First-principles data

Q: What does PBE+D4 give for the Li-Mg-Ag compound Li₂MgAg₃ (P3̄m1, trigonal)?
A: The unit cell volume (6 atoms) is 98.65 Å³.

Q: What does HSEsol give for AuI (P42/ncm)?
A: The unit-cell volume (8 atoms) is 266.4 Å³.